With r2SCAN+DMFT at 600 K with a fixed double counting, we obtain for Ga<sub>3</sub>Fe<sub>13</sub> (space group Pm-3m) (double counting: fixed, bands: r2scan, kelvin: 600) a magnetic ions' share of the states at the poorer edge of the gap by DMFT, taken as 0 if there is no gap or a wide band sets it of 0.00 % and a mean lasting moment of the Fe atoms by DMFT of 1.55 μB.
Calculations on HfTe2 (space group I-42d) with M06-HF yield a calculated band gap of 5.94 eV.
Calculations on La6BiPSe4 (space group C2/m) with PET-OMat-S (machine-learned potential) yield a formation energy of -1.77 eV per atom.
With DFT (r2SCAN), we obtain for ZnPdRhSc (space group F-43m) an electrons per atom (filled shells, Sc 3d) of 1.9, a band centre from the Fermi level (filled shells, Sc 3d) of -2.99 eV, an electrons per atom (filled shells, Rh 4d) of 8.6, a band centre from the Fermi level (filled shells, Rh 4d) of -2.70 eV, an electrons per atom (filled shells, Pd 4d) of 9.3 and a band centre from the Fermi level (filled shells, Pd 4d) of -3.94 eV.
Calculations on Ru<sub>5</sub>MnSc<sub>4</sub> (space group P4/mmm) with DFT (r2SCAN) yield a plasma frequency of 5.33 eV, a rms Fermi velocity of 5.40 ×10⁵ m/s, a resistivity times mean free path of 10.5 ×10⁻¹⁶ Ω m², a lowest plasma frequency of 3.58 eV, a highest plasma frequency of 6.01 eV and a resistivity times mean free path along best axis of 8.48 ×10⁻¹⁶ Ω m².
With DFT (r2SCAN), we obtain for CsH5P2O8 (space group P-1) a longest distance from H to its first shell of neighbours of 1.051 Å.
Calculations on CoMgY (space group Cmcm) with DFT (r2SCAN) yield a shear modulus of 27.9 GPa, a Young's modulus of 71.3 GPa, a Poisson ratio of 0.28, a density of 4.33 g/cm³, a hydrostatic bulk modulus of 52.5 GPa and a universal anisotropy index of 1.0.
Calculations on Y2GeCl8 (space group C2/m) with r2SCAN+rVV10 yield a mean electron effective mass of 1.20 electron masses.
Calculations on a zinc vacancy in ZnBiO<sub>3</sub> (space group R3) (3a site (0, 0, 0.77), in equilibrium with the host's decomposition products) with r2SCAN with HSE06 band edges (remark: further charges may be stable) yield a formation energy with Fermi level at valence band top (charge +4) of -2.71 eV, a formation energy with Fermi level at valence band top (charge +2) of -1.09 eV, a formation energy with Fermi level at valence band top (charge 0) of 0.89 eV and a formation energy with Fermi level at valence band top (charge -2) of 2.05 eV.
With r2SCAN+U, we obtain for Ra2AmMoO6 (space group Fmmm) (remark: One compound that might be among its lowest competing phases, Am5Mo3O16 (structure by analogy, space group Pn-3n, with 96 atoms in its primitive cell), went uncalculated, so the energy above the hull may be too low) an energy above hull of 0.0 meV/atom.
With DFT (r2SCAN), we obtain for WNi3Rh4 (space group Pmma) an electrons per atom (filled shells, W 5d) of 4.8, a band centre from the Fermi level (filled shells, W 5d) of -3.63 eV, an electrons per atom (filled shells, Ni 3d) of 8.7, a band centre from the Fermi level (filled shells, Ni 3d) of -2.02 eV, an electrons per atom (filled shells, Rh 4d) of 8.3 and a band centre from the Fermi level (filled shells, Rh 4d) of -3.18 eV.
Calculations on ZrLuF<sub>7</sub> (space group P2<sub>1</sub>) with DFT (r2SCAN) yield a mean Bader charge (Lu) of 2.42 e, a mean Bader charge (Zr) of 2.91 e and a mean Bader charge (F) of -0.76 e.
With DFT (r2SCAN), we obtain for IrCo<sub>2</sub>Nb (space group P4/mmm) a site moments (Nb) of -0.30 μB, a site moments (Co) of 1.08 μB and a site moments (Ir) of 0.08 μB.
With r2SCAN+U, we obtain for CdCrF6 (space group R-3) an elastic constant (C15) of 9.9 GPa.
Calculations on K2VBr4F2 (space group I4/mmm) with hybrid DFT (HSE06) yield a sizes of the largest moments within atomic spheres (V) of 0.75 μB.
Calculations on Ta<sub>3</sub>Sr<sub>4</sub>O<sub>10</sub> (space group I4/mmm) with DFT (r2SCAN) yield a states at Fermi level with spin-orbit coupling of 0.22 per eV per atom.
Calculations on Co<sub>3</sub>FeB<sub>4</sub> (space group Pmn2<sub>1</sub>) with DFT (r2SCAN) yield a volume of 7.7 Å³ per atom.
Calculations on Rh<sub>5</sub>NiMn<sub>2</sub> (space group Pbam) with DFT (r2SCAN) yield a formation energy of -0.20 eV per atom.
With r2SCAN+U shifted to the HSE06 gap, we obtain for RaCoOsO6 (space group P312) a calculated onset above band gap of 0.13 eV, an onset of direct absorption at 10 per μm of 2.79 eV, a direct absorption at 589 nm of 2.8 per μm and an efficiency of an ideal solar cell 0.5 μm thick by direct absorption of 19.7 %.
Calculations on MoTe<sub>2</sub> (space group P-6m2) with r2SCAN and r2SCAN+rVV10 yield a largest Pockels coefficient of 0.18 pm/V, a largest n3r of 12.4 pm/V and a largest n3r over the permittivity along the field of 0.75 pm/V.
With MACE-MPA-0 (machine-learned potential), we obtain for WNb<sub>2</sub>Zr<sub>3</sub>N<sub>6</sub> (space group P3m1) an elastic constant C44 of 129.6 GPa, a Poisson's ratio (Hill average) of 0.281, a longitudinal speed of sound in a polycrystal of 7.197 km/s, a transverse speed of sound in a polycrystal of 3.972 km/s and an elastic Debye temperature of 585.5 K.
Calculations on PuSc<sub>2</sub>Tl<sub>3</sub>Se<sub>6</sub> (space group C2/m) with r2SCAN+rVV10 yield a calculated least direct gap of 0.91 eV and a calculated band gap with spin-orbit coupling of 0.76 eV.
With DFT (r2SCAN), we obtain for Nb<sub>15</sub>K<sub>4</sub>O<sub>24</sub> (space group C2/m) a formation energy of -2.49 eV per atom.
With r2SCAN+U, we obtain for SrV3O8 (space group C2/m) an other spins edge below the valence band top of 1.09 eV and an other spins edge above the conduction band bottom of 0.51 eV.